Computed values

[PBEsol] Dy1 O4 W1 (Cmmm, #65) (remark: another spin order may be lower): magnetic moment = 4.00 μB/formula unit
[r²SCAN+U+rVV10] Co1 O8 Re2 (P3̄m1, #164): total spin moment = 3.00 μB per formula unit
[r2SCAN] LaPdNH2 (P4/mmm): net moment = 0.00 μB/formula unit
[PBEsol] Al4 Fe7 Sn1 (P3̄m1, #164) (remark: another spin order may be lower): total spin moment = 11.87 μB per formula unit
[optB86b-vdW] F5 O1 Rb1 Ru1 (P1, #1): net moment m per formula unit = 0.00 μB
[r²SCAN+rVV10] Na6MgTi3Si2O8(PO4)4 (P1): total magnetic moment = 0.00 μB per formula unit
[r²SCAN+D3] NaOH (Pbcm): net magnetic moment = 0.00 μB per formula unit
[r2SCAN] O1 Po1 Sr2 (R3̄m, #166): magnetic moment = 0.00 μB per formula unit
[r2SCAN] Co1 Ga1 O5 Sr2 (Cc, #9): total magnetic moment = 0.00 μB per formula unit
[PBE] B1 C2 La2 (I4/mmm, #139): magnetic moment = 0.00 μB/formula unit
[AM05] Fe1 Ni1 Pd1 (I4mm, #107): total magnetic moment per formula unit = 3.77 μB
[PBEsol] B4 Fe3 Ni1 (Imm2, #44) (remark: another spin order may be lower): total spin moment = 3.35 μB per formula unit
[r²SCAN+rVV10] Li2HgSBr2 (Cmc21): total magnetic moment per formula unit = 0.00 μB
[PBE] Cl6 K1 Re1 (P4₂/m, #84): magnetic moment per formula unit = 2.0 μB
[r2SCAN] Zr4Bi3 (I-43d): total magnetic moment per formula unit = 0.00 μB
[r2SCAN] B3 Ni7 (P6₃mc, #186): magnetic moment = 0.00 μB per formula unit
[TASK] Cr1 F6 Tl1 (R3̄, #148) (remark: another spin order may be lower): net moment m per formula unit = 3.00 μB
[r²SCAN+rVV10] Al1 As1 Cs2 Li1 P1 (C2/m, #12): net moment = 0.00 μB/formula unit
[PBEsol] Co2 Ni1 Ta1 (Pmm2, #25) (remark: another spin order may be lower): total magnetic moment = 2.18 μB/formula unit
[HSE06+D3] Cd1 H3 I1 N1 (R3̄m, #166): net moment per formula unit = 0.00 μB
[r2SCAN] NdMgGa (P-62m) (remark: 4f moments left out): magnetic moment = 0.00 μB/formula unit
[r2SCAN] Li₃FeN₂ (lithium iron nitride) (P1, #1): total magnetic moment = 0.00 μB per formula unit
[rev-vdW-DF2] 1T-titanium ditelluride: net magnetic moment = 0.00 μB/formula unit
[HSE03] Br2 Co1 Cr1 S2 (P2₁/m, #11) (remark: another spin order may be lower): magnetic moment = 3.0 μB per formula unit
[r²SCANh] Hf1 N2 O1 Ti1 (Ibca, #73): magnetic moment = 0.00 μB/formula unit
[r2SCAN] HfNi3Be2 (Imma): total spin moment = 0.00 μB/formula unit
[HSEsol] Ga1 Li5 Se4 (I4̄2m, #121): net moment m per formula unit = 0.00 μB
[r2SCAN] N6 Rb1 Ti5 (P3̄m1, #164): magnetic moment = 0.00 μB/formula unit
[PBEsol] Ce1 Co1 Ge2 Ir1 (I4̄m2, #119): magnetic moment = 0.44 μB/formula unit
[LDA] Au7 Cd6 Ta3 (P4/mmm, #123): total moment μ_tot = 0.00 μB per formula unit
[r²SCAN0] monoclinic potassium hexafluoroyttrate: magnetic moment = 0.00 μB per formula unit
[r2SCAN] Rh3 Sb1 (Pm3̄m, #221): total magnetic moment per formula unit = 0.00 μB